With r2SCAN, we obtain for cubic InCu6O8 in Fm-3m a net magnetic moment of 0.06 μB/atom.

With PBE0-1/3, we obtain for Y2ScInN4 in Pmm2 (-2.4% uniaxial strain along [001]) a computed band gap of 3.17 eV.

With r2SCAN+rVV10 shifted to the HSE06 gap, we obtain for orthorhombic C5H9N2O8Tm in C222_1 a refractive index at 589 nm (along a) of 1.62, a refractive index at 589 nm (along b) of 1.64 and a refractive index at 589 nm (along c) of 1.58.

Calculations on orthorhombic PbSnMo in Ima2 with LDA yield a density of states within about 0.4 eV of the Fermi level of 0.480 states/eV per atom, a highest zone-centre vibration of the computed cell of 211.5 cm⁻¹ and an energy of mixing from MoSn2 and MoPb2 in the I4/mcm structure of 7.121 meV/atom.